DFT-PBEsol predicts that hcp cadmium (space group #194) (uniaxial ε_[112̄0] = -2.25%, ε_⊥ = 0) has a minimum optical phonon frequency ω_min at the Γ point (imaginary modes negative) of 41.31 cm^-1, an electron-phonon coupling constant λ of 0.371 and a conduction-electron mean free path at 300 K of 18.37 nm. Experimentally, unstrained Cd (hcp, P63/mmc) has an electron–phonon coupling constant of 0.38.

PET-OMAD-S+D3(BJ) (machine-learned potential) predicts that rhombohedral Zr₃SeS₅ (space group #146) has a minimum optical phonon frequency ω_min at the Γ point (imaginary modes negative) of 78.37 cm^-1.

vdW-DF2 gives InTaO4 (space group F-43m) a minimum optical phonon frequency ω_min at the Γ point (imaginary modes negative) of -63.56 cm^-1.

PET-OMat-S (machine-learned potential) gives FeAl (space group Imma) a minimum optical phonon frequency ω_min at the Γ point (imaginary modes negative) of 159.9 cm^-1.

DFT-PBEsol gives Rh2O3(II)-type indium oxide (+1.5% biaxial strain parallel to (001)) a minimum optical phonon frequency ω_min at the Γ point (imaginary modes negative) of 93.82 cm^-1.

DFT-r2SCAN gives tetragonal CsLiMnTe₂ (space group #119) (-1.6% biaxial strain parallel to (001)) (remark: not the ground state) a minimum optical phonon frequency ω_min at the Γ point (imaginary modes negative) of 51.98 cm^-1.

DFT (LDA) predicts that double perovskite Sr2AlTaO6 (space group Fm-3m) (-2.4% uniaxial strain along [001]) has a minimum optical phonon frequency ω_min at the Γ point (imaginary modes negative) of -89.31 cm^-1.

PET-OMAD-S (machine-learned potential) gives tetragonal CaRhGe₃ (space group #107) a minimum optical phonon frequency ω_min at the Γ point (imaginary modes negative) of 92.62 cm^-1.

SevenNet-0 (machine-learned potential) predicts that In2Al2B3N7 (space group Imm2) has a minimum optical phonon frequency ω_min at the Γ point (imaginary modes negative) of 67.65 cm^-1.

DFT-PBEsol gives hexagonal Ta₄AlC₂As (space group #187) a minimum optical phonon frequency ω_min at the Γ point (imaginary modes negative) of 74.34 cm^-1, a phonon-limited in-plane resistivity ρ_ab at 300 K of 13.83 micro-ohm cm, a c-axis ρ_e-ph at 300 K of 63.03 micro-ohm cm, an electron-phonon coupling constant λ of 0.365 and a conduction-electron mean free path at 300 K of 8.245 nm.

DFT-PBEsol predicts that trigonal LaMnSbO₆ (space group #149) (-3% biaxial strain parallel to (101̄0)) has a minimum optical phonon frequency ω_min at the Γ point (imaginary modes negative) of 105.7 cm^-1.

DFT-PBEsol gives orthorhombic Fe₆Pt₅Ni (space group #71) a minimum optical phonon frequency ω_min at the Γ point (imaginary modes negative) of 94.20 cm^-1.

SevenNet-0+D3(BJ) (machine-learned potential) gives rhombohedral ThCdNAs (space group #166) (under uniaxial strain of +0.75% in the [112̄0] direction) a minimum optical phonon frequency ω_min at the Γ point (imaginary modes negative) of 56.00 cm^-1.

PET-OMat-S (machine-learned potential) predicts that monoclinic Sc₆As₂PSe₃ (space group #12) (under uniaxial strain of +2.4% in the [100] direction) has a minimum optical phonon frequency ω_min at the Γ point (imaginary modes negative) of 91.78 cm^-1.

DFT-r2SCAN predicts that tetragonal NaLiCuPS₄ (space group #82) (-1.6% biaxial strain parallel to (001)) has a minimum optical phonon frequency ω_min at the Γ point (imaginary modes negative) of 71.65 cm^-1, an average high-frequency dielectric constant of 5.042, a n_avg (long-wavelength limit, mean over directions) of 2.245 and a Δn (n_e − n_o) of 0.047.

DFT-PBEsol gives alpha-silver aluminate a minimum optical phonon frequency ω_min at the Γ point (imaginary modes negative) of 99.67 cm^-1, an average lattice thermal conductivity at 300 K of 43.71 W m⁻¹ K⁻¹, an in-plane (⊥ c) lattice thermal conductivity at 300 K of 46.12 W m⁻¹ K⁻¹, a phonon thermal conductivity along the c-axis at 300 K of 38.89 W m⁻¹ K⁻¹ and an average lattice thermal conductivity of the isotopically pure crystal at 300 K of 44.23 W m⁻¹ K⁻¹.

DFT-r2SCAN predicts that orthorhombic RbBa₂TaO₅ (space group #71) (-0.8% biaxial strain parallel to (010)) has a minimum optical phonon frequency ω_min at the Γ point (imaginary modes negative) of 59.10 cm^-1, an average high-frequency dielectric constant of 3.870 and a n_avg (long-wavelength limit, mean over directions) of 1.967.

r²SCAN+D4 gives orthorhombic Ra₃BaO₄ (space group #65) a minimum optical phonon frequency ω_min at the Γ point (imaginary modes negative) of 41.88 cm^-1, an average high-frequency dielectric constant of 3.931 and a n_avg (long-wavelength limit, mean over directions) of 1.983.

PET-OMAD-S (machine-learned potential) gives Pd2CuSn4 (space group R-3m) (at 3 GPa) a minimum optical phonon frequency ω_min at the Γ point (imaginary modes negative) of 61.49 cm^-1.

rVV10 gives rhombohedral YCoH₆ (space group #166) a minimum optical phonon frequency ω_min at the Γ point (imaginary modes negative) of 83.65 cm^-1.

PET-OMat-S+D3(BJ) (machine-learned potential) gives Na2CdCl2Br2 (space group I4/mmm) a minimum optical phonon frequency ω_min at the Γ point (imaginary modes negative) of -74.52 cm^-1.

DFT-PBEsol predicts that orthorhombic InGa₂P₃ (space group #25) has a minimum optical phonon frequency ω_min at the Γ point (imaginary modes negative) of 57.41 cm^-1, an average lattice thermal conductivity at 300 K of 38.89 W m⁻¹ K⁻¹ and an average lattice thermal conductivity of the isotopically pure crystal at 300 K of 40.23 W m⁻¹ K⁻¹.

DFT-PBEsol predicts that monoclinic TaPt₅ (space group #12) (-3% biaxial strain parallel to (001)) has a minimum optical phonon frequency ω_min at the Γ point (imaginary modes negative) of 108.1 cm^-1.

WC gives cubic AgNiP (space group #216) a minimum optical phonon frequency ω_min at the Γ point (imaginary modes negative) of 168.4 cm^-1.

DFT (LDA) gives hexagonal LiAuGe₂ (space group #187) a minimum optical phonon frequency ω_min at the Γ point (imaginary modes negative) of -60.85 cm^-1.

Stillinger-Weber (force field) gives CdHg2Zn2Se5 (space group I-4m2) a minimum optical phonon frequency ω_min at the Γ point (imaginary modes negative) of 40.36 cm^-1.

PET-OMAD-S (machine-learned potential) gives orthorhombic W₂Mo₄RuCu (space group #47) a minimum optical phonon frequency ω_min at the Γ point (imaginary modes negative) of 90.18 cm^-1.

DFT-r2SCAN gives monoclinic CsAgSn₂O₃ (space group #5) a minimum optical phonon frequency ω_min at the Γ point (imaginary modes negative) of 36.51 cm^-1, an average high-frequency dielectric constant of 4.963 and a n_avg (long-wavelength limit, mean over directions) of 2.228.

DFT-PBEsol gives Cd2HgSe2Te (space group P3m1) a minimum optical phonon frequency ω_min at the Γ point (imaginary modes negative) of 21.94 cm^-1.

DFT-r2SCAN predicts that rhombohedral double perovskite Ba₂BiTaO₆ (at p = 15 GPa) has a minimum optical phonon frequency ω_min at the Γ point (imaginary modes negative) of 45.43 cm^-1, an average high-frequency dielectric constant of 5.204, a n_avg (long-wavelength limit, mean over directions) of 2.281 and a Δn (n_e − n_o) of -0.027.

DFT-HSE06 predicts that Hf2Se (space group P63/mmc) has a minimum optical phonon frequency ω_min at the Γ point (imaginary modes negative) of 75.64 cm^-1.

PET-MAD-S 1.6 (machine-learned potential) predicts that tetragonal Mg₄LaSi₃ (space group #123) has a minimum optical phonon frequency ω_min at the Γ point (imaginary modes negative) of 99.25 cm^-1.